compound & space group & theory & result \\
\hline
PrRb$_{2}$S$_{4}$Tm & P2/m & r²SCAN+rVV10 & unit cell volume 222.7 Å³; number of atoms in the cell 8 \\
CLa$_{5}$Pb$_{3}$ & P6$_{3}$/mcm & PBEsol & volume of the conventional unit cell 534.2 Å³; number of formula units Z 2; volume per atom 29.68 Å³ \\
bismuth tantalate (BiTaO$_{4}$) & Pnna & revPBE+D3 & cell volume V (24 atoms) 334.3 Å³ \\
Al$_{3}$Hf$_{2}$Ir & P6$_{3}$/mmc & r2SCAN & unit-cell volume (Z = 2) 199.3 Å³ \\
AlBaFSi & P4/nmm & HSE06 & unit cell volume 174.3 Å³; number of atoms in the cell 8; volume per atom 21.79 Å³ \\
Rb4Ag2PAs & Amm2 & HSE06 & volume of the conventional unit cell (16 atoms) 526.0 Å³ \\
In2ScAl2N5 & R3m & rVV10 & conventional cell volume (hexagonal axes) 411.9 Å³; number of formula units Z 3 \\
AlInTe$_{2}$ & P4/mmm & r2SCAN & unit cell volume (4 atoms) 110.8 Å³; volume per atom 27.70 Å³ \\
HfN$_{2}$Ta & Amm2 & PBEsol & unit cell volume 261.2 Å³; number of atoms in the cell 24 \\
Au5Cu & P-3m1 & PBEsol & unit-cell volume (Z = 1) 97.22 Å³ \\
rock salt aluminum phosphide & - & HISS & conventional cell volume (8 atoms) 126.1 Å³ \\
PdAgSn8 & C222 & MACE-MPA-0 (machine-learned potential) & volume of the unit cell (20 atoms) 510.3 Å³; volume per atom 25.51 Å³ \\
Y2PtP & Amm2 & SCAN & unit cell volume (8 atoms) 170.9 Å³ \\
B$_{8}$MoNbZr$_{2}$ & Pmmm & PET-OMat-S (machine-learned potential) & volume of the conventional unit cell (12 atoms) 115.9 Å³ \\
AgSi & Immm & MS-PBEl & unit cell volume 139.3 Å³; number of atoms in the cell 8 \\
I$_{8}$K$_{3}$PuRb$_{3}$ & R$\bar{3}$m & r²SCAN+U & volume of the unit cell (hexagonal axes, Z = 3) 2253 Å³; volume per atom 50.06 Å³ \\
InAlSe3 & Cm & PBE+D3(BJ) & conventional cell volume (Z = 2) 239.4 Å³; volume per atom 23.94 Å³ \\
Zr2TiHfO8 & Imm2 & MACE-MPA-0 (machine-learned potential) & unit cell volume 300.4 Å³; number of atoms in the cell 24; volume per atom 12.52 Å³ \\
Cu$_{2}$Os$_{2}$Ti$_{3}$ & I4/mmm & PBE & volume of the conventional unit cell 198.9 Å³; number of formula units Z 2; volume per atom 14.21 Å³ \\
Ag$_{4}$InLa$_{2}$Mg & P4/mmm & r2SCAN & cell volume (8 atoms) 188.1 Å³ \\
Pa$_{3}$U & Pm$\bar{3}$m & PBE & conventional cell volume 98.00 Å³; number of formula units Z 1 \\
Mg3Cd & P63/mmc & r2SCAN & conventional cell volume 170.2 Å³; number of atoms in the cell 8 \\
YScF6 & P21/m & r2SCAN & volume of the unit cell 367.4 Å³; number of atoms in the cell 32 \\
PbZn$_{8}$ & I4/mmm & SevenNet-l3i5 (machine-learned potential) & unit cell volume 310.6 Å³; number of atoms in the cell 18 \\